With the study of doping limits (r²SCAN, against HSE06's band edges), we obtain for chromatite (CaCrO4) an n-type Fermi-level pinning position below the conduction band edge of -1.18 eV and a p-type Fermi-level pinning energy above the valence-band maximum of 1.44 eV.
Calculations on ordered In0.5Al0.5Sb (P-4m2, No. 115) with the study of doping limits (r²SCAN+rVV10, against HSE06's band edges) yield an n-type Fermi-level pinning position below the conduction band edge of -0.08 eV, a p-type Fermi-level pinning energy above the valence-band maximum of -0.55 eV and a doping limit (lesser of n-type and p-type) of -0.55 eV.